Calculated properties

Compound	Symmetry	Method	Result
tetragonal Ta2TiNi	P4mm	MACE-MPA-0 (machine-learned potential)	cell volume 63.71 Å³; number of atoms in the cell 4; volume per atom 15.93 Å³
tetragonal BaFe2As2	I4/mmm	DFT-PBEsol	unit cell volume 188.5 Å³; number of atoms in the cell 10
orthorhombic Cs2H2FBr3	Fmm2	optB88-vdW	cell volume V (32 atoms) 940.9 Å³
wurtzite HgSe	P63mc	DFT (r2SCAN)	volume of the unit cell (4 atoms) 119.4 Å³